Computed values

YAl$_2$GaN$_4$ [Pmm2, No. 25]
functional: r2SCAN meta-GGA
volume of the conventional unit cell (8 atoms): 98.49 Å³

Sc$_4$As$_3$S [Cmmm, No. 65]
functional: PET-MAD-S 1.6 (machine-learned potential)
volume of the conventional unit cell (Z = 2): 317.8 Å³

VMnAs [Amm2]
functional: r2SCAN meta-GGA
volume of the conventional unit cell: 253.1 Å³
number of atoms in the cell: 18

Pb$_2$ZrNbO$_6$ [P4mm, No. 99]
functional: DFT (PBEsol)
volume of the conventional unit cell: 142.1 Å³
number of atoms in the cell: 10

PdBrCl [Pc]
functional: r²SCAN+rVV10
volume of the conventional unit cell: 140.6 Å³
number of formula units Z: 2

Ca4ZrN3 [P21/m]
functional: r2SCAN meta-GGA
volume of the conventional unit cell (Z = 6): 935.0 Å³

Sn8STe7 [Pmmm]
functional: DFT (PBEsol)
volume of the conventional unit cell: 478.4 Å³
number of atoms in the cell: 16

VIr$_2$Zn [P4/mmm, No. 123]
functional: DFT (PBEsol)
volume of the conventional unit cell: 53.99 Å³
number of formula units Z: 1
volume per atom: 13.50 Å³

Fe$_2$Pd$_6$Ag [C2/m, No. 12]
functional: r2SCAN meta-GGA
volume of the conventional unit cell: 264.9 Å³
number of formula units Z: 2

Hf3VS2Se6 [P3m1]
functional: rev-vdW-DF2
volume of the conventional unit cell (Z = 1): 274.7 Å³
volume per atom: 22.90 Å³

Re2Ag [Fmmm]
functional: DFT (PBEsol)
volume of the conventional unit cell (Z = 4): 186.2 Å³

NbCr2SeS5 [Cm]
functional: rev-vdW-DF2
volume of the conventional unit cell: 326.6 Å³
number of formula units Z: 2
volume per atom: 18.14 Å³